Compound; Space group; System; Theory; Remark; Net magnetic moment [μB/atom]
B2 NiMn; -; -; HISS; -; 2.50
Co2Pd3Pt; C2/m; -; r²SCAN; -; 0.92
Rb4Y2CdHfO8; P312, no. 149; -; r2SCAN+rVV10; -; 0.00
Fr2CoCrS4; Fddd, no. 70; -; r2SCAN+rVV10; -; 0.12
ZrPtCoZn; I-4m2, no. 119; -; PBEsol; -; 0.24
Sc3MnAl3Si2; P-62m; -; r²SCAN; not the ground state; 0.21
NaCu4O(PO4)2Cl; P21/c; -; r²SCAN; -; 0.00
Cs2Mg3MoF12; C2/m, no. 12; -; r2SCAN+U; -; 0.11
ZrTi2AuN; P4/mmm; -; r²SCAN; -; 0.00
LiPbNdIrO6; P21, no. 4; -; r2SCANh; 4f moments left out; 0.00
BaAuInO4; Pnna; -; r²SCAN; -; 0.00
Li3MgPt2H12; P-4m2, no. 115; -; r²SCAN; -; 0.00
Ti3CrAl2; Cmmm, no. 65; -; r²SCAN; -; 0.00
La2Mn2O5; Pbam, no. 55; shear strain of +4.5% between the [001] and [010] directions; r²SCAN; -; 0.89
L21 Mn2TiSi; -; -; r²SCAN; -; 0.50
cubic perovskite thallium manganese fluoride; -; -1% uniaxial strain parallel to [001]; B3PW91; -; 0.00